Calculated properties

When orthorhombic Rh2AsO6 (space group Pnnm, no. 58) is calculated with r2SCAN, the worst-axis resistivity scaling figure of merit ρ_0 × λ is 63.6 ×10⁻¹⁶ Ω m² and the transport spin polarization P_t is -100 %.